Computed values

orthorhombic CdZn3Te2S2 in Amm2, No. 38 / DFT-r2SCAN / volume per atom 25.3 Å^3/atom
monoclinic C6H4BCl3N2Se in C2/m, No. 12 / r2SCAN+rVV10 / per-atom electron population of the occupied N(2p) states 3.6 / N 2p-band center vs. VBM (occupied states) -4.85 eV / per-atom electron population of the occupied Se(4p) states 3.0 / Se 4p-band center vs. VBM (occupied states) -3.90 eV / per-atom electron population of the occupied Cl(3p) states 5.3 / Cl 3p-band center vs. VBM (occupied states) -2.45 eV